Q: What does r2SCAN+rVV10 with HSE06 band edges give for Mg on the Sn site in Cu$_2$MgSnTe$_4$ (copper magnesium tin telluride) in I$\bar{4}$2m, No. 121 (Δμ at the growth limit of lowest defect ΔH$_f$) (remark: further charges may be stable)?
A: The formation energy with Fermi level at valence band top (charge 0) is 1.57 eV, the formation energy with Fermi level at valence band top (charge -1) is 1.63 eV and the formation energy with Fermi level at valence band top (charge -2) is 1.97 eV.

Task: estimate the r2SCAN+rVV10 with HSE06 band edges result for C vacancy in C9H10N4S2 in P-1 (site 2i at 0.09 0.72 0.44, in equilibrium with the phases into which the crystal would decompose).
Answer: formation energy with Fermi level at valence band top (charge 0) 0.48 eV, formation energy with Fermi level at valence band top (charge -1) 3.26 eV and formation energy with Fermi level at valence band top (charge -2) 8.20 eV

Q: What does r2SCAN with HSE06 band edges give for a N atom occupying an O lattice site in erbium pyrogermanate (Er$_2$Ge$_2$O$_7$) (Wyckoff position 8b at (0.06, 0.66, 0.18), most favourable chemical potential limit for the defect)?
A: The formation energy with Fermi level at valence band top (charge 0) is 3.36 eV and the formation energy with Fermi level at valence band top (charge -1) is 5.88 eV.

Q: What does r2SCAN with HSE06 band edges give for a Ta atom occupying a W lattice site in WN$_2$ (tungsten dinitride) in Fd$\bar{3}$m, No. 227 (assuming phase equilibrium with the bulk decomposition products)?
A: The formation energy with Fermi level at valence band top (charge +1) is 2.29 eV.

Q: What does r2SCAN with HSE06 band edges give for a La atom occupying a Sr lattice site in Sr$_4$Bi$_2$O$_9$ (strontium bismuth oxide) in P2$_1$/c, No. 14 (defect on 4e at 0.16, 0.0, 0.67, at the chemical potentials of the phases the host would decompose to) (remark: further charges may be stable)?
A: The formation energy with Fermi level at valence band top (charge +1) is -1.99 eV.

Task: estimate the r2SCAN+rVV10 with HSE06 band edges result for an As atom occupying a Se lattice site in TiCuPSe$_5$ in P$\bar{1}$, No. 2 (2i, frac. coords. 0.09 0.08 0.29, growth conditions minimizing the defect's E$_{form}$) (remark: further charges may be stable).
Answer: formation energy with Fermi level at valence band top (charge +1) 0.20 eV and formation energy with Fermi level at valence band top (charge 0) 0.93 eV

Task: estimate the r2SCAN with HSE06 band edges result for interstitial O in Cd3O2S in Cc (in the growth that favours it most).
Answer: formation energy with Fermi level at valence band top (charge +2) 1.22 eV, formation energy with Fermi level at valence band top (charge +1) 1.38 eV and formation energy with Fermi level at valence band top (charge 0) 2.05 eV

Q: What does r2SCAN+rVV10 with HSE06 band edges give for a Mg vacancy in La$_2$MgZnTe$_5$ (lanthanum magnesium zinc telluride) in Cmc2$_1$, No. 36 (Δμ at the growth limit of lowest defect ΔH$_f$) (remark: further charges may be stable)?
A: The formation energy with Fermi level at valence band top (charge +2) is 1.60 eV, the formation energy with Fermi level at valence band top (charge +1) is 1.81 eV, the formation energy with Fermi level at valence band top (charge 0) is 1.76 eV, the formation energy with Fermi level at valence band top (charge -1) is 2.02 eV and the formation energy with Fermi level at valence band top (charge -2) is 2.19 eV.

Q: What does r2SCAN+rVV10 with HSE06 band edges give for a Mg atom occupying a Cu lattice site in KCuS (potassium copper sulfide) in Pnma, No. 62 (Δμ at the growth limit of lowest defect ΔH$_f$)?
A: The formation energy with Fermi level at valence band top (charge +1) is 1.05 eV, the formation energy with Fermi level at valence band top (charge 0) is 2.94 eV and the formation energy with Fermi level at valence band top (charge -1) is 5.93 eV.

Task: estimate the r2SCAN with HSE06 band edges result for a C atom occupying an O lattice site in CaPt$_3$O$_6$ (calcium platinum oxide) in Cmmm, No. 65 (Wyckoff 8p (0.21, 0.37, 0), in the growth environment where the defect forms most readily) (remark: further charges may be stable).
Answer: formation energy with Fermi level at valence band top (charge 0) 4.76 eV

Q: What does r2SCAN with HSE06 band edges give for an O interstitial in ilmenite-type magnesium metasilicate (Δμ at the growth limit of lowest defect ΔH$_f$) (remark: further charges may be stable)?
A: The formation energy with Fermi level at valence band top (charge +1) is 2.71 eV, the formation energy with Fermi level at valence band top (charge 0) is 4.23 eV, the formation energy with Fermi level at valence band top (charge -1) is 9.38 eV and the formation energy with Fermi level at valence band top (charge -2) is 13.91 eV.

Q: What does r2SCAN with HSE06 band edges give for a N atom occupying a C lattice site in LiCa$_2$C$_3$H in P4/mbm, No. 127 (Wyckoff site 4g, x = 0.36, y = 0.86, z = 0, growth conditions minimizing the defect's E$_{form}$) (remark: further charges may be stable)?
A: The formation energy with Fermi level at valence band top (charge +1) is -0.57 eV and the formation energy with Fermi level at valence band top (charge -1) is 2.87 eV.